DFT results

We ran r2SCAN+U on triclinic Ba<sub>2</sub>YbWO<sub>6</sub> (P-1) and found that its spin polarization of the density of states at the Fermi level is -100 %.